First-principles data

- Co6GaAl5 [Cmmm, No. 65], Al–Ga antisite pair, charge: 0: r²SCAN energy to exchange two nearby atoms -0.01 eV
- ordered inverse spinel dimagnesium titanate, Mg–Ti antisite pair, charge: 0: r²SCAN energy to exchange two nearby atoms 0.73 eV